Simulation summary

Al1 As3 Ga4 P2 (Imm2) / DFT (r2SCAN) / volume of the unit cell 435.3 Å³ / number of atoms in the cell 20 / volume per atom 21.77 Å³
Mg1 Mn1 Sn1 (P4/nmm) / AM05 / volume of the unit cell (6 atoms) 113.3 Å³ / volume per atom 18.88 Å³
Be4 O1 Se3 (P-43m) / PET-OMat-S (machine-learned potential) / volume of the unit cell (8 atoms) 114.5 Å³
CaLu2AlO (P4/mmm) / DFT (r2SCAN) / volume of the unit cell 99.86 Å³ / number of formula units Z 1